Computed values

TiO<sub>2</sub> glass, O self-interstitial (O<sub>i</sub>), arithmetic mean over sites, Fermi level at E<sub>V</sub>, with respect to molecular O<sub>2</sub> / r²SCAN (remark: the same calculation in HSE06 failed its lab check; a learned potential made the glass) / defect formation energy E<sub>f</sub> in the +1 charge state: 0.02 eV / defect formation energy E<sub>f</sub> in the 0 charge state: 0.96 eV / defect formation energy E<sub>f</sub> in the -1 charge state: 2.72 eV / defect formation energy E<sub>f</sub> in the -2 charge state: 3.75 eV
HfO<sub>2</sub> glass, Ru interstitial (Ru<sub>i</sub>), average over sites, Fermi level at the valence band maximum (VBM), relative to hcp Ru metal / r²SCAN (remark: the same calculation in HSE06 failed its lab check; a learned potential made the glass) / defect formation energy E<sub>f</sub> in the +4 charge state: -3.41 eV / defect formation energy E<sub>f</sub> in the +3 charge state: -2.67 eV / defect formation energy E<sub>f</sub> in the +2 charge state: -1.27 eV / defect formation energy E<sub>f</sub> in the +1 charge state: 1.12 eV / defect formation energy E<sub>f</sub> in the 0 charge state: 3.75 eV
amorphous In2O3, Y on In's site, mean over sites, Fermi level at the valence band's top, against hcp Y and tetragonal In / r²SCAN (remark: the same calculation in HSE06 failed its lab check; a learned potential made the glass) / defect formation energy E<sub>f</sub> in the +1 charge state: -4.99 eV / defect formation energy E<sub>f</sub> in the 0 charge state: -4.92 eV
Hf<sub>2</sub>Si<sub>2</sub>N<sub>2</sub>O<sub>5</sub> glass, Zn replacing Si (ZnSi), site-averaged, E<sub>F</sub> at VBM, referenced to hcp Zn and elemental Si / r²SCAN (remark: the same calculation in HSE06 failed its lab check in oxides; a learned potential made the glass) / defect formation energy E<sub>f</sub> in the 0 charge state: 6.23 eV / defect formation energy E<sub>f</sub> in the -1 charge state: 6.81 eV / defect formation energy E<sub>f</sub> in the -2 charge state: 7.65 eV
amorphous Nb2O5, Hf on Nb's site, mean over sites, Fermi level at the valence band's top, against hcp Hf and bcc Nb / r²SCAN (remark: the same calculation in HSE06 failed its lab check; a learned potential made the glass) / defect formation energy E<sub>f</sub> in the 0 charge state: -0.03 eV / defect formation energy E<sub>f</sub> in the -1 charge state: 0.39 eV / defect formation energy E<sub>f</sub> in the -2 charge state: 3.61 eV
ZnSnO<sub>3</sub> glass, Cl replacing O (ClO), site average at E<sub>F</sub> = E<sub>v</sub>, μ values from the Cl<sub>2</sub> and O<sub>2</sub> molecules / HSE (remark: this method failed its lab check; a learned potential made the glass; the carrier often lies away from the defect) / defect formation energy E<sub>f</sub> in the -1 charge state: 5.34 eV
SiN<sub>1.333</sub> glass, F replacing N (FN), site average at E<sub>F</sub> = E<sub>v</sub>, μ values from the F<sub>2</sub> and N<sub>2</sub> molecules / r²SCAN (remark: the same calculation in HSE06 failed its lab check in oxides; a learned potential made the glass; a lower structure may be missing) / defect formation energy E<sub>f</sub> in the +2 charge state: -1.54 eV / defect formation energy E<sub>f</sub> in the +1 charge state: -0.59 eV / defect formation energy E<sub>f</sub> in the 0 charge state: -0.61 eV / defect formation energy E<sub>f</sub> in the -1 charge state: 1.60 eV
SiO<sub>2</sub> glass, F replacing O (FO), site average at E<sub>F</sub> = E<sub>v</sub>, μ values from the F<sub>2</sub> and O<sub>2</sub> molecules / HSE (remark: this method failed its lab check; a learned potential made the glass; HSE06 spreads holes too much in silica) / defect formation energy E<sub>f</sub> in the +1 charge state: -2.37 eV / defect formation energy E<sub>f</sub> in the 0 charge state: 2.36 eV / defect formation energy E<sub>f</sub> in the -1 charge state: 7.42 eV
Si<sub>4</sub>N<sub>2</sub>O<sub>5</sub> glass, H interstitial (H<sub>i</sub>), arithmetic mean over sites, Fermi level at E<sub>V</sub>, with respect to molecular H<sub>2</sub> / HSE (remark: this method failed its lab check in oxides; a learned potential made the glass; HSE06 spreads holes too much in silica) / defect formation energy E<sub>f</sub> in the +1 charge state: -2.32 eV / defect formation energy E<sub>f</sub> in the -1 charge state: 3.64 eV
amorphous Zr2Al2O7, Pb on Al's site, mean over sites, Fermi level at the valence band's top, against fcc Pb and fcc Al / r²SCAN (remark: the same calculation in HSE06 failed its lab check; a learned potential made the glass) / defect formation energy E<sub>f</sub> in the +1 charge state: 5.41 eV / defect formation energy E<sub>f</sub> in the 0 charge state: 7.18 eV / defect formation energy E<sub>f</sub> in the -1 charge state: 8.32 eV
La<sub>2</sub>O<sub>3</sub> glass, Cd replacing La (CdLa), site-averaged, E<sub>F</sub> at VBM, referenced to hcp Cd and dhcp La / r²SCAN (remark: the same calculation in HSE06 failed its lab check; a learned potential made the glass) / defect formation energy E<sub>f</sub> in the 0 charge state: 7.18 eV / defect formation energy E<sub>f</sub> in the -1 charge state: 7.49 eV
Sc<sub>2</sub>O<sub>3</sub> glass, O self-interstitial (O<sub>i</sub>), arithmetic mean over sites, Fermi level at E<sub>V</sub>, with respect to molecular O<sub>2</sub> / HSE (remark: this method failed its lab check; a learned potential made the glass) / defect formation energy E<sub>f</sub> in the +1 charge state: -0.36 eV / defect formation energy E<sub>f</sub> in the 0 charge state: 0.53 eV / defect formation energy E<sub>f</sub> in the -1 charge state: 2.90 eV / defect formation energy E<sub>f</sub> in the -2 charge state: 4.32 eV
amorphous TeO2, interstitial N, mean over sites, Fermi level at the valence band's top, against N2 molecules / r²SCAN (remark: the same calculation in HSE06 failed its lab check; a learned potential made the glass) / defect formation energy E<sub>f</sub> in the +1 charge state: 1.64 eV / defect formation energy E<sub>f</sub> in the 0 charge state: 2.95 eV / defect formation energy E<sub>f</sub> in the -1 charge state: 4.31 eV / defect formation energy E<sub>f</sub> in the -2 charge state: 6.37 eV / defect formation energy E<sub>f</sub> in the -3 charge state: 7.10 eV
AlN glass, F replacing N (FN), site average at E<sub>F</sub> = E<sub>v</sub>, μ values from the F<sub>2</sub> and N<sub>2</sub> molecules / HSE (remark: this method failed its lab check in oxides; a learned potential made the glass) / defect formation energy E<sub>f</sub> in the +2 charge state: -5.59 eV